Simulation summary

Formula; Space group; Case; Theory; Result
Co2MnY2Si5; C2/c; -; r2SCAN; net magnetic moment 0.2 μB/atom
MgCu2SiTeSe3; Cm; Al substitutional on Si (AlSi); r2SCAN with HSE06 band edges; "transition level above valence band (0/-1) 0.08 eV; transition level below conduction band (0/-1) 1.70 eV"
Ag(001) on W5Si3(101) (W5Si3 structure); -; -; r2SCAN+rVV10; "work of separation 2.44 J/m²; work of adhesion (at most twice the metal's surface energy) 2.44 J/m²; contact angle 27 degrees; spacing 2.02 Å"
VNiGa2; P4/mmm; -; r2SCAN; "interband ε2 (3 eV) 14; interband ε2 (5 eV) 13"
MoLaSr2O6; P21/c; -; r2SCAN+U; "electron mass (normal to the ab plane) 1.0 m_e; electron mass (along b) 1.8 m_e; electron mass (along a) 1.9 m_e"
CoAl6Ge2; P-6; -4.5% uniaxial strain along [11-20]; r2SCAN; "density of states within about 0.2 eV of the Fermi level 0.351 states/eV per atom; energy relative to the unstrained cell 7.330 meV/atom; uniaxial stress, positive in tension -1.814 GPa"
Ni4Hf3Sb2As2; I-42m; -; r2SCAN; isochoric specific heat at 298 K 0.222 J/(g K)
La4GeTeS2; P2/m; -; r2SCAN+rVV10; calculated band gap with spin-orbit coupling 0.00 eV